- monoclinic ZnH₆C₅O₄ (No. 13): r²SCAN+rVV10 position of the hole polaron level relative to the valence band edge 1.92 eV, self-trapping energy for holes 0.58 eV
- triclinic Cs₆SbTe₅O₁₁F₇ (No. 2): r²SCAN+rVV10 position of the hole polaron level relative to the valence band edge 2.63 eV, self-trapping energy for holes 1.07 eV
- triclinic In₂SeS₅ (No. 1): r²SCAN+rVV10 position of the hole polaron level relative to the valence band edge 1.59 eV, self-trapping energy for holes 0.57 eV
- dolomite-type MgSn(BO₃)₂: r²SCAN+rVV10 position of the hole polaron level relative to the valence band edge 1.90 eV, self-trapping energy for holes 0.69 eV